DFT results

| compound | space group | method | result |
|---|---|---|---|
| Cu$_{2}$GeTeS$_{2}$ | Imm2 | a learned potential, harmonic, on a structure that the potential relaxed and DFT didn't | ratio of the lowest phonon gap's upper edge to its lower (1 if there is no gap) by a learned potential 1.19; zero-point energy by a learned potential 34.3 meV per atom; vibrational entropy at 298 K by a learned potential 204.0 J/(mol K) |
| Tl$_{5}$PaS$_{4}$ | C2/m | r2SCAN+rVV10 | energy above hull 73 meV/atom; cohesive energy 3.89 eV/atom; states at Fermi level 0.23 per eV per atom; unenhanced Sommerfeld coefficient 5.3 mJ/(mol K²); density 8.08 g/cm³; formation energy with spin-orbit coupling -0.751 eV/atom |
| Cu$_{3}$Ni$_{2}$RhO$_{6}$ | C2/m | r2SCAN+U | energy above hull 42 meV/atom; states at Fermi level 0.43 per eV per atom; unenhanced Sommerfeld coefficient 12.2 mJ/(mol K²); density 6.33 g/cm³ |
| La$_{3}$Zn$_{4}$In$_{2}$ | C2/m | DFT (r2SCAN) | energy above hull 37 meV/atom; cohesive energy 2.99 eV/atom; states at Fermi level 0.54 per eV per atom; unenhanced Sommerfeld coefficient 11.52 mJ/(mol K²); density 6.71 g/cm³ |
| Ca₂RuInN | P4/mmm, no. 123 | DFT (r2SCAN) | energy above hull 83 meV/atom; cohesive energy 4.12 eV/atom; states at Fermi level 0.26 per eV per atom; unenhanced Sommerfeld coefficient 3.05 mJ/(mol K²); density 5.27 g/cm³ |
| MgYNi$_{2}$Ga$_{2}$ | P$\bar{3}$m1 | PBEsol+DMFT | electronic heat capacity coefficient γ 9.990 mJ/(mol K²) |
| SrCaRu4P4 | Cmmm | DFT (PBEsol) | mean linear thermal expansion coefficient at 300 K 18.04 10⁻⁶/K; mean Grüneisen parameter at 300 K 1.626; heat capacity at constant pressure at 300 K 228.8 J/(mol K); entropy at 298.15 K 264.0 J/(mol K) |
| Fe-substituted Cu$_{2}$Al$_{3}$ (4 of 8 Cu sites) | - | DFT (r2SCAN) | volume change on forming from the elements 1.10 %; heat of formation -0.208 eV/atom; energy above competing phases -0.0037 eV/atom |
| CaLaIrNi | Amm2 | PBEsol+DMFT | electronic heat capacity coefficient γ 4.832 mJ/(mol K²) |
| ZrTiAs2 | R3m | PBEsol+DMFT | electronic heat capacity coefficient γ 2.992 mJ/(mol K²) |
| Ba$_{4}$Co$_{2}$Ag$_{2}$CN | I4/mmm | PBEsol+DMFT | electronic heat capacity coefficient γ 67.72 mJ/(mol K²) |
| ZrPdGa | P63/mmc | PBEsol+DMFT | electronic heat capacity coefficient γ 3.897 mJ/(mol K²) |